DFT results

* SrLiAl [P6₃/mmc, No. 194]: GGA-PBEsol volume of the unit cell 331.7 Å³, number of formula units Z 4
* B2 KI: SevenNet-l3i5 (machine-learned potential) volume of the conventional unit cell (2 atoms) 81.77 Å³, volume per atom 40.88 Å³
* C₁₂H₈O₂S [P2₁, No. 4]: r2SCAN+rVV10 volume of the conventional unit cell (46 atoms) 477.9 Å³, volume per atom 10.39 Å³
* EuNpO₄(OH)·H₂O [P1̄, No. 2]: r²SCAN unit-cell volume (Z = 2) 253.9 Å³, volume per atom 11.54 Å³
* MgZr₃Sn₃O₁₃ [P6₃, No. 173]: HSE unit cell volume 485.2 Å³, number of formula units Z 2
* Al₅N₂P₂As [Imm2, No. 44]: GGA-PBEsol volume of the conventional unit cell (Z = 2) 320.3 Å³, volume per atom 16.01 Å³
* AgScGa [P6₃/mmc, No. 194]: N12 volume of the unit cell (6 atoms) 107.6 Å³
* Ba3Al2Ge3 [P-62m]: r²SCAN unit cell volume (8 atoms) 249.2 Å³
* MnN₂Cl₂ [C2/m, No. 12]: r2SCAN+rVV10 conventional cell volume (Z = 2) 213.9 Å³, volume per atom 21.39 Å³
* Ag₂S₃ [Fdd2, No. 43]: HSE (remark: doubtful: it relaxed to a cell whose proportions differ from the given one's by over 8%) cell volume 1022 Å³, number of atoms in the cell 40
* CaSc₂O₄ [Fd3̄m, No. 227]: MS1 unit cell volume (56 atoms) 766.1 Å³
* LuZnAlGe₂ [P3m1, No. 156]: r²SCAN volume of the conventional unit cell 98.80 Å³, number of formula units Z 1
* Cs₂CaVCl₆ [Fm3̄m, No. 225]: GGA-PBE volume of the conventional unit cell 1163 Å³, number of formula units Z 4
* Sr₂Ir₃Cu [R3̄m, No. 166]: vdW-DF-cx cell volume V (hexagonal axes, 18 atoms) 333.4 Å³, volume per atom 18.52 Å³
* MgZn2SeTe2 [Imm2]: HSE cell volume 338.8 Å³, number of formula units Z 2
* YAg6F12 [R-3]: r²SCAN volume of the unit cell (hexagonal axes) 870.4 Å³, number of formula units Z 3
* TaNb₂CN₂ [Cm, No. 8]: r²SCAN unit cell volume (Z = 2) 134.3 Å³
* InGeS3 [C2/m]: r2SCAN+D3(BJ)-ATM volume of the unit cell (Z = 4) 456.2 Å³
* Hg₅Zn₃S₇Se [P3m1, No. 156]: Stillinger-Weber (force field) unit cell volume 373.6 Å³, number of formula units Z 1
* Li2CaGe [Pmmn]: HSE unit cell volume (Z = 2) 168.3 Å³, volume per atom 21.04 Å³
* CaMgMo₆S₈ [P1̄, No. 2]: r2SCAN+rVV10 volume of the unit cell (Z = 2) 591.4 Å³, volume per atom 18.48 Å³
* AlP [Cmc2₁, No. 36]: LDA unit cell volume (Z = 4) 159.8 Å³, volume per atom 19.97 Å³
* Ni₃In [Pm3̄m, No. 221]: TPSS cell volume 50.67 Å³, number of atoms in the cell 4
* C11b NbSi₂: r²SCAN unit cell volume (Z = 2) 88.08 Å³, volume per atom 14.68 Å³
* CsVO₂ [I4̄2d, No. 122]: r2SCAN+U conventional cell volume (16 atoms) 302.6 Å³
* Cs₂SrEuSb₂ [P4̄m2, No. 115]: r2SCAN+rVV10 cell volume V 277.3 Å³, number of formula units Z 1
* Na3LiC2O6 [P-6m2]: HSE unit cell volume 146.0 Å³, number of atoms in the cell 12
* GaAl [Cm, No. 8]: MACE-MPA-0 (machine-learned potential) unit-cell volume (12 atoms) 207.2 Å³
* CaVSnO₅ [C2/c, No. 15]: PBE+U conventional cell volume (Z = 4) 440.3 Å³
* MgSnO₃ [Cmcm, No. 63]: r²SCAN cell volume V (Z = 4) 216.0 Å³
* CsTlCu₂Se₂ [Cmcm, No. 63]: r2SCAN+rVV10 unit cell volume (Z = 4) 685.7 Å³
* chalcopyrite CdSnSb₂: HSE unit cell volume 556.0 Å³, number of formula units Z 4, volume per atom 34.75 Å³